Computed values

formula & symmetry & method & remark & result \\
\hline
Ti-Mo-Cu compound Ti$_5$MoCu$_2$ & I4/mmm & PBE & - & cell volume (16 atoms) 248.5 Å³; volume per atom 15.53 Å³ \\
sodium indium iron oxide Na$_4$InFe$_3$O$_8$ & C2/m & PBE+U & - & cell volume 368.0 Å³; number of formula units Z 2; volume per atom 11.50 Å³ \\
Te2Br & C2/m & r²SCAN+rVV10 & - & cell volume 412.8 Å³; number of atoms in the cell 12 \\
lutetium aluminum chloride LuAlCl$_6$ & R3 & r²SCAN+rVV10 & - & cell volume (hexagonal axes) 600.0 Å³; number of formula units Z 3; volume per atom 25.00 Å³ \\
Zr-Ru-Cu compound Zr$_4$RuCu & Cmmm & r2SCAN & - & cell volume (Z = 2) 230.2 Å³ \\
Cr3Si-type Mo$_3$Sn & - & PBEsol & - & cell volume 129.7 Å³; number of atoms in the cell 8; volume per atom 16.21 Å³ \\
Nb$_6$Fe$_7$ μ phase & - & r²SCAN+rVV10 & - & cell volume (hexagonal axes) 559.2 Å³; number of formula units Z 3 \\
indium telluride InTe & Pnnm & r2SCAN & doubtful: it relaxed to a cell whose proportions differ from the given one's by over 8% & cell volume (8 atoms) 267.8 Å³ \\
Ga$_3$Al$_3$B$_2$P$_8$ & R3m & r2SCAN & - & cell volume (hexagonal axes) 875.6 Å³; number of formula units Z 3 \\
Mg-Pd-Bi compound MgPdBi & P6$_3$/mmc & r²SCAN+rVV10 & - & cell volume (6 atoms) 124.5 Å³ \\
LiTiIrSn & F-43m & r2SCAN & - & cell volume 247.4 Å³; number of formula units Z 4 \\
AlGeBi & P1 & r²SCAN+rVV10 & - & cell volume 1979 Å³; number of atoms in the cell 78 \\
palladium silicide Pd$_2$Si & P$\bar{6}$2m & PET-OMAD-S (machine-learned potential) & - & cell volume (9 atoms) 124.8 Å³ \\
LaPdBi2 & P4/nmm & r²SCAN+SOC & - & cell volume 220.1 Å³; number of formula units Z 2 \\
Pb$_4$S$_3$Se & R$\bar{3}$m & PET-OMat-S (machine-learned potential) & - & cell volume (hexagonal axes) 666.6 Å³; number of atoms in the cell 24; volume per atom 27.78 Å³ \\
cesium rubidium copper antimonide Cs$_3$Rb$_2$CuSb$_2$ & R$\bar{3}$m & PET-OMAD-S (machine-learned potential) & - & cell volume (hexagonal axes, 24 atoms) 965.7 Å³; volume per atom 40.24 Å³ \\
lanthanum zirconium platinum germanide LaZrPt$_2$Ge$_2$ & P$\bar{3}$m1 & PBEsol & - & cell volume 117.8 Å³; number of atoms in the cell 6 \\
sodium molybdenum oxide NaMoO$_2$ & P$\bar{1}$ & r²SCAN+U & - & cell volume (Z = 4) 169.0 Å³ \\
Heusler ZrCo$_2$Sn & Fm$\bar{3}$m & r2SCAN & - & cell volume (16 atoms) 245.6 Å³; volume per atom 15.35 Å³ \\
UOBr & P4/nmm & r²SCAN+rVV10 & - & cell volume (6 atoms) 120.2 Å³ \\
sodium copper cobalt fluoride Na$_2$CuCoF$_6$ & P2$_1$/c & r²SCAN+U & - & cell volume 231.6 Å³; number of formula units Z 2; volume per atom 11.58 Å³ \\
scandium tantalum germanide ScTa$_6$Ge & P4/nmm & r2SCAN & - & cell volume (16 atoms) 292.8 Å³ \\
MgZn5Se3Te3 & P3m1 & PET-OMAD-S+D3(BJ) (machine-learned potential) & - & cell volume (Z = 1) 299.8 Å³ \\
GaSc4N5 & I-4 & PET-MAD-S 1.6 (machine-learned potential) & - & cell volume 276.5 Å³; number of atoms in the cell 20 \\
Hf$_2$TiSiO$_8$ & I$\bar{4}$m2 & PBE & - & cell volume (24 atoms) 279.7 Å³ \\
HT-CoLiO2 & - & SCAN+rVV10 & - & cell volume (hexagonal axes, 12 atoms) 94.44 Å³; volume per atom 7.870 Å³ \\
Hf-Zr-Ru-Co compound HfZrRuCo & F$\bar{4}$3m & r2SCAN & - & cell volume (Z = 4) 267.3 Å³; volume per atom 16.70 Å³ \\
calcium tin oxide CaSn$_2$O$_5$ & C2/c & PBEsol & - & cell volume 447.6 Å³; number of formula units Z 4; volume per atom 13.99 Å³ \\
BaYO2 & R-3m & r²SCAN+rVV10 & - & cell volume (hexagonal axes) 199.9 Å³; number of atoms in the cell 12; volume per atom 16.66 Å³ \\
gold silicide AuSi$_4$ & Ccce & PET-MAD-S 1.6 (machine-learned potential) & - & cell volume (20 atoms) 321.4 Å³; volume per atom 16.07 Å³ \\
Zr-Ir-Co compound ZrIrCo & Imma & r2SCAN & - & cell volume 181.2 Å³; number of formula units Z 4 \\
niobium tungsten oxide NbW$_2$O$_6$ & P4$_2$/mnm & r2SCAN & - & cell volume 204.0 Å³; number of formula units Z 2 \\